[r2SCAN meta-GGA] Tl2ZrF6 (P-3m1): mass density = 6.54 g/cm^3, ΔE vs. competing phases = 18 meV atom⁻¹, cohesive energy (E_coh) = 4.82 eV atom⁻¹
[r2SCAN meta-GGA] trigonal Ni2Al2Si (nickel aluminum silicide) (P-3m1): mass density = 5.13 g/cm^3, ΔE vs. competing phases = 15 meV atom⁻¹, cohesive energy (E_coh) = 4.82 eV atom⁻¹, total DOS at the Fermi energy = 0.24 per eV per atom
[GGA-PBEsol] B1 CZr, (001)-plane biaxial strain: +0.75%: mass density = 6.658 g/cm^3, avg. NN distance r_NN = 2.327 Å, minimum first-shell distance around C = 2.327 Å, longest C–neighbour distance in the first coordination sphere = 2.352 Å, perpendicular strain ε_⊥ along the (001) normal = -0.317 % [experimental value: unstrained CZr (cubic, Fm-3m): density 6.73 g/cm³ (293 K)]
[r2SCAN meta-GGA] hexagonal CaRh6P4 (calcium rhodium phosphide) (P-6m2): mass density = 8.37 g/cm^3, ΔE vs. competing phases = 41 meV atom⁻¹, cohesive energy (E_coh) = 5.31 eV atom⁻¹, total DOS at the Fermi energy = 0.47 per eV per atom
[r2SCAN+U] orthorhombic CsCoO2 (cesium cobalt oxide) (Pna21): mass density = 5.15 g/cm^3, ΔE vs. competing phases = 24 meV atom⁻¹
[r2SCAN meta-GGA] monoclinic Ca4Ni3C5 (calcium nickel carbide) (C2/m), nonmagnetic calculation: mass density = 3.32 g/cm^3, cohesive energy (E_coh) = 5.26 eV atom⁻¹, total DOS at the Fermi energy = 0.17 per eV per atom
[r2SCAN+rVV10] Ba2CuN2 (I4/mmm): mass density = 5.75 g/cm^3, ΔE vs. competing phases = 72 meV atom⁻¹, cohesive energy (E_coh) = 4.16 eV atom⁻¹, total DOS at the Fermi energy = 0.29 per eV per atom
[r2SCAN meta-GGA] tetragonal KMg4InAs4 (potassium magnesium indium arsenide) (I-4m2): mass density = 3.49 g/cm^3, ΔE vs. competing phases = 85 meV atom⁻¹, cohesive energy (E_coh) = 2.80 eV atom⁻¹
[GGA-PBE] tetragonal La2RuIn intermetallic (P4/mmm): mass density = 7.59 g/cm^3, ΔE vs. competing phases = 103 meV atom⁻¹, cohesive energy (E_coh) = 4.69 eV atom⁻¹, total DOS at the Fermi energy = 0.80 per eV per atom
[r2SCAN meta-GGA] monoclinic FePSe (P21/c): mass density = 6.36 g/cm^3, ΔE vs. competing phases = 121 meV atom⁻¹, cohesive energy (E_coh) = 3.79 eV atom⁻¹ [experimental value: density 6.2 g/cm³ (arsenopyrite type, 298 K, X-ray density)]
[r2SCAN meta-GGA] Pb2PtO6 (Pnnm), no spin: mass density = 9.10 g/cm^3, cohesive energy (E_coh) = 3.97 eV atom⁻¹
[r2SCAN meta-GGA] tetragonal LiVH2 (lithium vanadium hydride) (P4/mmm): mass density = 2.70 g/cm^3, cohesive energy (E_coh) = 2.82 eV atom⁻¹, total DOS at the Fermi energy = 0.08 per eV per atom
[r2SCAN+rVV10] FeMoCl6 (Cc): mass density = 3.26 g/cm^3, ΔE vs. competing phases = -16 meV atom⁻¹, cohesive energy (E_coh) = 3.57 eV atom⁻¹
[r2SCAN meta-GGA] orthorhombic LiI (lithium iodide) (Cmcm): mass density = 3.590 g/cm^3, unit cell dimension a = 4.103 Å, cell parameter along the c axis = 4.119 Å [experimental value: LiI (Fm-3m): density 4.08 g/cm³ (theoretical density)]
[GGA-PBEsol] trigonal LiRhSe2 (lithium rhodium selenide) (P-3m1): mass density = 6.35 g/cm^3
[r2SCAN meta-GGA] Yb2RhAg3 (R-3m): mass density = 10.72 g/cm^3, ΔE vs. competing phases = 42 meV atom⁻¹, cohesive energy (E_coh) = 3.37 eV atom⁻¹, total DOS at the Fermi energy = 0.60 per eV per atom
[r2SCAN meta-GGA] cubic CsLaCo2O6 (cesium lanthanum cobalt oxide) (Fm-3m): mass density = 6.82 g/cm^3, ΔE vs. competing phases = 356 meV atom⁻¹, cohesive energy (E_coh) = 4.70 eV atom⁻¹, total DOS at the Fermi energy = 0.49 per eV per atom
[r2SCAN meta-GGA] orthorhombic CeIrCd2 intermetallic (Cmcm): mass density = 10.60 g/cm^3, cohesive energy (E_coh) = 3.79 eV atom⁻¹, total DOS at the Fermi energy = 1.06 per eV per atom
[GGA-PBEsol] cubic NaBa2TcH6 (sodium barium technetium hydride) (Fm-3m): mass density = 5.05 g/cm^3
[r2SCAN meta-GGA] rhombohedral EuAg4Sb2 (europium silver antimonide) (R-3m): mass density = 8.62 g/cm^3, ΔE vs. competing phases = 4 meV atom⁻¹, cohesive energy (E_coh) = 3.05 eV atom⁻¹, total DOS at the Fermi energy = 0.24 per eV per atom
[r2SCAN meta-GGA] hexagonal MnOsP (manganese osmium phosphide) (P-6): mass density = 11.33 g/cm^3, ΔE vs. competing phases = 47 meV atom⁻¹, cohesive energy (E_coh) = 5.34 eV atom⁻¹, total DOS at the Fermi energy = 0.34 per eV per atom
[r2SCAN meta-GGA] hexagonal NaSr2Cu2I2 (sodium strontium copper iodide) (P-6m2): mass density = 4.48 g/cm^3, ΔE vs. competing phases = 24 meV atom⁻¹, cohesive energy (E_coh) = 3.02 eV atom⁻¹, total DOS at the Fermi energy = 0.31 per eV per atom
[r2SCAN meta-GGA] hexagonal TmPt2Sn intermetallic (P63/mmc): mass density = 14.29 g/cm^3, ΔE vs. competing phases = -24 meV atom⁻¹, total DOS at the Fermi energy = 0.41 per eV per atom
[r2SCAN meta-GGA] orthorhombic RbHg2 intermetallic (Imma): mass density = 7.75 g/cm^3, cohesive energy (E_coh) = 0.85 eV atom⁻¹, total DOS at the Fermi energy = 0.54 per eV per atom [experimental value: density 8.06 g/cm³ (KHg2 type)]